DFT results

## Sr2ZrSnO6 in I4/m
MACE-MPA-0 (machine-learned potential) results
conventional cell volume (20 atoms): 280.7 Å³